RbTl2CaCl5 [Immm] by r2SCAN+SOC → r2SCAN gap with the coupling 4.09 eV
TlNiGaF6 [P312], (11-20) face, d_slab = 5.2 Å by PBEsol → surface energy 0.42 J/m2
AgHS [Aem2], (100)-plane biaxial strain: -1.5% by PET-OMat-S+D3(BJ) (machine-learned potential) → volume 17.9 Å³/atom
NaRuBr6 [P42/m] by r2SCAN+rVV10 → distance to the next valence band of its spin 0.00 eV